Simulation summary

| compound | space group | system | theory | result |
|---|---|---|---|---|
| trigonal TiNb$_3$C$_2$ | P3m1 | - | LDA | formation energy -0.56 eV atom⁻¹ |
| zinc-blende BeS | F$\bar{4}$3m | -1% (111) biaxial strain | PET-OMat-S (machine-learned potential) | strain-induced change in total energy 2.055 meV atom⁻¹; direction-averaged in-plane stress σ$_{ip}$ (positive for tension) -2.316 GPa |
| VCrRuAl | F-43m | - | r2SCAN | average Bader volume of V 10.3 Å^3; average Bader volume of Cr 13.0 Å^3; average Bader volume of Ru 23.4 Å^3; average Bader volume of Al 7.2 Å^3 |
| monoclinic Ca$_5$Co$_2$Sc$_2$O$_{12}$ | C2 | - | HSE06 | computed energy band gap 3.07 eV |